Computed values

Zr3RhIr2Ga3 [P-62m] was studied in r²SCAN, where its ε_2^inter(0.5 eV) equals 76, its ε_2^inter(0.75 eV) equals 38, its ε_2^inter(1 eV) equals 18, its ε_2^inter(1.25 eV) equals 13, its ε_2^inter(1.5 eV) equals 10 and its ε_2^inter(2 eV) equals 20.
Fe3Pd13 [Amm2] was studied in r²SCAN, where its magnetization M equals 0.9 μB per atom.